First-principles data

formula	space group	case	method	remark	result
cubic CsF(110)/cubic CdSe(110) heterointerface, lattice match 3	-	-	r2SCAN+rVV10 with HSE06 band edges	-	valence band step from CdSe to CsF -3.09 eV; conduction band step from CdSe to CsF 2.87 eV
CuInS3Zr	#63	-	HSE06+SOC	-	undoped a-axis Seebeck coefficient at 600 K -710 μV/K; undoped a-axis Seebeck coefficient at 900 K -483 μV/K; Seebeck tensor component S_bb at 600 K without doping 978 μV/K; Seebeck tensor component S_bb at 900 K without doping 698 μV/K; thermoelectric power of the undoped crystal parallel to the c axis at 600 K 856 μV/K; thermoelectric power of the undoped crystal parallel to the c axis at 900 K 634 μV/K
CuMg3PdY3Zn	#174	-	r2SCAN	-	spectral reflectance R(λ) at 450 nm 55 %; spectral reflectance R(λ) at 550 nm 69 %; spectral reflectance R(λ) at 633 nm 63 %; spectral reflectance R(λ) at 650 nm 64 %
4H-CSi	#186	F_C	r2SCAN	-	metastable triple donor level (3+/2+) above E_v 0.76 eV; metastable double donor level (2+/1+) above E_v 0.67 eV
Ag4Al3La2Zn	#115	-	r2SCAN	-	D(E_F) 0.71 per eV per atom
Ba2Mg5Ag5	Pmmm	-	r2SCAN	-	NN Ag–Ag separation 2.87 Å; first-neighbor distance r(Mg–Ag) 2.88 Å; first-neighbor distance r(Ba–Ag) 3.49 Å
calcite-type BO3V	-	300 K	r2SCAN+U	-	median phonon mean free path for heat conduction 43 nm; median group speed of heat-conducting phonon modes 4.5 km/s; median lifetime of heat-carrying phonons 9.1 ps
Cu2MgS2	#164	hole-type charge carriers	r2SCAN+SOC	-	Seebeck coefficient α for a doping density of 1e+18/cm³ at room temperature 600 μV/K; Seebeck coefficient α for a doping density of 1e+19/cm³ at room temperature 402 μV/K; Seebeck coefficient α for a doping density of 1e+20/cm³ at room temperature 204 μV/K; Seebeck coefficient α for a doping density of 1e+21/cm³ at room temperature 46 μV/K
MnO2	I4/m	at 300 K	r2SCAN+U	-	v_median of heat carriers along the axis of smallest κ 3.1 km/s; τ_median of heat carriers along the axis of smallest κ 52 ps
PtS4Se2Te2Zr3	#1	-	B3PW91	-	calculated E_g 1.18 eV
Au3La4Ru	#25	-	r2SCAN	-	ΔE_f -0.75 eV atom⁻¹
Br8TiZr	#3	-	HSE06+D3	-	mean atomic volume 33.0 Å³ per atom
Cd4SSe3	Pmn21	-	HSE06	-	ΔE_f -0.77 eV atom⁻¹
CaIn4Ir	#51	(211)-oriented surface	r2SCAN	-	work function 4.02 eV
HgMgP4Sn2	#82	-	HSE06	-	calculated minimum direct band gap 1.35 eV
Ca4Rh3	C2/c	(11-2) surface	r2SCAN	-	work function 2.86 eV
NaO4RbTc	#82	-	r2SCAN	-	net magnetization 0.071 T
HfZr5Zn6	Cmmm	-	r2SCAN	-	hafnium 5d density of states at the Fermi energy per eV per hafnium atom 0.23; zirconium 4d density of states at the Fermi energy per eV per zirconium atom 0.25; zinc 3d density of states at the Fermi energy per eV per zinc atom 0.004
Li2NiO3	#12	(010)-oriented surface, 4.2 Å slab	EV93	-	highest spin magnetic moment among all atomic sites 0.955 Bohr magnetons
monoclinic ZrO2	P21/c	Ca on Zr's site next to La on Zr's site	r2SCAN	-	metastable triple acceptor level (2−/3−) above E_v 0.79 eV
orthorhombic SiSr2	-	La_Sr, multiplicity 4, Wyckoff letter c, fractional position 0.15, 0.25, 0.58	r2SCAN with HSE06 band edges	further charges may be stable	donor level (1+/0) above E_v 0.81 eV; donor level (1+/0) below E_c 0.01 eV
Y5GaGe3	Cm	-	MACE-MPA-0 (machine-learned potential)	-	incompressibility 66 GPa
Hf5Ta3V4	#107	-	optB88-vdW	-	electronic density of states near the Fermi level (within about 0.4 eV) 1.330 states/eV per atom
As4CoLa2Ni3	#115	-	r2SCAN	metallic, and in good metals electrons carry most of the heat	Pugh's ductility index (B/G) 1.82; compressional wave velocity 5.13 km/s; shear wave velocity 2.89 km/s; average elastic wave velocity v_m 3.21 km/s; characteristic Debye temperature Θ 372 K; κ_min 0.92 W m-1 K-1
O10Pb2Se3V	#14	-	r2SCAN+U	-	effective density of states for holes at room temperature 1.9e+20 per cm³; valence-band separation E_v1 − E_v2 within the VBM spin channel 0.00 eV; energy offset to the valence-band maximum of the other spin channel 0.76 eV
Cu3ScIn2O6	C2/m	-	HSE06	-	calculated E_g 2.40 eV
HoBiCd2O6	R3	-	HSE06	4f levels left out	calculated minimum direct band gap 2.53 eV; calculated band gap with SOC 2.53 eV; calculated lowest direct energy gap with spin–orbit effects 2.53 eV
CdCl6InTi	#149	V_Cl⁰, supercell size: 27 atoms, reference: pure elements	PET-OMat-S (machine-learned potential)	-	defect formation energy 2.81 eV
double perovskite Ba2CaO6Te	-	V_Te	r2SCAN with HSE06 band edges	further charges may be stable	transition level (4+/3+) above E_v 0.01 eV; transition level (4+/3+) below E_c 5.21 eV; triple donor level (3+/2+) above E_v 1.20 eV; triple donor level (3+/2+) below E_c 4.03 eV; transition level (2+/0) above E_v 2.00 eV; transition level (2+/0) below E_c 3.23 eV
AgInSe4Si	#82	300 K	r2SCAN+rVV10	-	50% quantile of the κ_L-weighted phonon frequency distribution for a 100 nm grain size 29 cm^-1; 90% quantile of the κ_L-weighted phonon frequency distribution for a 100 nm grain size 70 cm^-1
YAlGeO5	Pbam	Sn substituting for Al, 1 in 4	r2SCAN+D3(BJ)	-	substitution energy 7.31 eV
N4Sc5Zr	#8	-	r2SCAN	-	magnetization M 0.00 μ_B/atom